DFT (r2SCAN) predicts that Tl₂Ga₂AlAs₅ (I4̄m2) has an average volume per atom of 25.7 Å³ per atom. DFT (r2SCAN) predicts that ZnBe₂Si₃N₆ (Cm) has a theoretical bandgap energy of 4.94 eV. DFT (r2SCAN) gives BaIr₂Zn₃ (Cmcm) (remark: metallic, and in good metals electrons carry most of the heat) a K/μ of 3.98, a longitudinal speed of sound of 3.53 km s⁻¹, a vt of 1.53 km s⁻¹, a Debye-averaged speed of sound of 1.73 km s⁻¹, a TD of 192 K and a minimum lattice contribution to the thermal conductivity of 0.51 W m-1 K-1. DFT (r2SCAN) gives ZnAuF₆ (R3̄) a site-averaged Au spin moment (incl. induced contributions) of 1 Bohr magnetons. DFT (r2SCAN) predicts that NaAg2CuCl6 (P1) has a formation energy relative to the convex hull of 36 meV/atom, a cohesive energy per atom of 2.76 eV/atom and a D_calc of 3.71 g/cc. HSE06 with r2SCAN's spin-orbit shift gives In2Se3-tet on Bi2Se3 (remark: unreliable, as it has next to no gap) a theoretical energy gap of In₂Se₃-tet of 1.50 eV. DFT (r2SCAN) predicts that Sr₄Ca₃Zn (P4/mmm) has a zinc 3d occupation number per atom of 10 and a mean energy of the filled zinc 3d states measured from the Fermi level of -7.10 eV. DFT (r2SCAN) gives LaCu₆Al₅ (Fddd) a lanthanum 5d occupation number per atom of 2.6, a mean energy of the filled lanthanum 5d states measured from the Fermi level of -2.60 eV, a lanthanum 4f occupation number per atom of 0.2, a mean energy of the filled lanthanum 4f states measured from the Fermi level of -2.09 eV, a copper 3d occupation number per atom of 9.7 and a mean energy of the filled copper 3d states measured from the Fermi level of -3.65 eV.